HSE06+D3(BJ) predicts that Bi7 O4 S8 Sb1 (space group I4mm) has a median energy of the optical transitions of 3.732 eV.